According to HSE06+D3(BJ), C5H13N3O3 in P-1 has a cell volume V (Z = 2) of 431.6 Å³.

At the MACE-MPA-0 (machine-learned potential) level, PdAg2 in C2/m, #12 shows a unit-cell volume of 203.6 Å³ and a number of atoms in the cell of 12.

According to GGA-PBE, CdZnO2 in P3m1, #156 has a volume of the conventional unit cell of 57.91 Å³, a number of formula units Z of 1 and a volume per atom of 14.48 Å³.

According to r2SCAN+rVV10, Ge2SbSe3 in P21/m, #11 has a cell volume of 310.9 Å³ and a number of formula units Z of 2.

According to GGA-PBEsol, Mn7Fe in Fm-3m, #225 has a volume of the unit cell (32 atoms) of 329.0 Å³.

At the r²SCAN level, V4CuNi3 in Fmm2, #42 shows a unit cell volume (32 atoms) of 377.8 Å³ and a volume per atom of 11.81 Å³.

According to r2SCAN+rVV10, Y2Pt2Te5 in C2/m, #12 has a cell volume of 1961 Å³ and a number of formula units Z of 8.

At the r2SCAN+rVV10 level, RhOF in Pmmn shows a volume of the conventional unit cell of 68.22 Å³ and a number of formula units Z of 2.

According to MACE-MPA-0 (machine-learned potential), HfZr2CN2 in Immm, #71 has a unit-cell volume (Z = 2) of 147.2 Å³.

According to HSE12s, Mg3ZnN in Pm-3m, #221 has a cell volume (Z = 1) of 77.54 Å³.

According to r²SCAN, Cs7Fe4As4Br5 in P4/mmm has a unit cell volume of 634.6 Å³ and a number of atoms in the cell of 20.

At the r²SCAN level, YFe6Co6 in Immm, #71 shows a unit-cell volume of 328.9 Å³ and a number of formula units Z of 2.

At the GGA-PBEsol level, half-Heusler MnNiSb in F-43m shows a volume of the unit cell (Z = 4) of 197.3 Å³.

At the r²SCAN level, Al6AsSb5 in Pmm2, #25 shows a volume of the unit cell of 339.4 Å³ and a number of atoms in the cell of 12.

At the r²SCAN level, Cu4Zn2Si2SeS7 in Pm, #6 shows a unit cell volume (16 atoms) of 292.7 Å³.

At the r²SCAN level, Pt5Si2 in I4/mmm shows a unit cell volume (56 atoms) of 863.5 Å³.

According to PET-OMat-S (machine-learned potential), Ti2RuAu in P4/mmm, #123 has a unit cell volume of 64.06 Å³ and a number of atoms in the cell of 4.

At the GGA-PBEsol level, Zr6Cr3NiIr2 in Cmmm shows a volume of the unit cell (24 atoms) of 398.9 Å³ and a volume per atom of 16.62 Å³.

According to rVV10, CdCl2-type CoCl2 in R-3m, #166 has a unit cell volume (hexagonal axes, Z = 3) of 186.2 Å³.

According to GGA-PBEsol, SnGe7 in P3m1 has a unit cell volume (8 atoms) of 193.6 Å³.

According to r²SCAN, Eu2NBr in R-3m, #166 has a cell volume (hexagonal axes, 12 atoms) of 269.6 Å³ and a volume per atom of 22.47 Å³.

At the BEEF-vdW level, TiTa2C2 in Immm, #71 shows a unit-cell volume (10 atoms) of 128.1 Å³.

At the rigid-ion Morse (force field) level, BaCaZr2O6 in Pmm2 shows a unit cell volume of 144.7 Å³ and a number of formula units Z of 1.

At the r²SCAN level, Sc6AlSn in P4/mmm, #123 shows a unit cell volume of 179.9 Å³ and a number of atoms in the cell of 8.

According to GGA-PBEsol, Pb3SnSe4 in P4/mmm has a unit cell volume (Z = 1) of 228.4 Å³ and a volume per atom of 28.54 Å³.

According to r2SCAN+rVV10, Mg2Rh in I4/mmm, #139 has a cell volume V of 100.1 Å³ and a number of atoms in the cell of 6.

According to r²SCAN, CuZn3InS5 in C2221, #20 has a conventional cell volume (Z = 4) of 807.6 Å³.

According to GGA-PBE, BiGaAl2Sb4 in P-4m2 has a volume of the conventional unit cell of 267.2 Å³, a number of formula units Z of 1 and a volume per atom of 33.40 Å³.

At the r²SCAN level, LuPd2Si in Pnma shows a unit cell volume (16 atoms) of 270.1 Å³.

At the r²SCAN level, Pt2Cu in I4/mmm, #139 shows a unit-cell volume of 84.40 Å³ and a number of formula units Z of 2.

According to MACE-MPA-0 (machine-learned potential), MnSi2 in P6222, #180 has a unit-cell volume of 102.4 Å³ and a number of formula units Z of 3.

According to PET-OMat-S (machine-learned potential), delafossite PdCoO2 has a unit cell volume (hexagonal axes) of 126.1 Å³ and a number of formula units Z of 3.